DFT results

KMgF3 (100) deposited on Ba3TiS5 (001); r²SCAN+rVV10; work of separation 0.609 J m-2; shortest nearest-neighbor distance across the interface 2.38 Å; interface dipole (ID) -0.415 eV